Calculated properties

* PdAu in Cm: PET-MAD-S 1.6 (machine-learned potential) unit cell volume (16 atoms) 261.7 Å³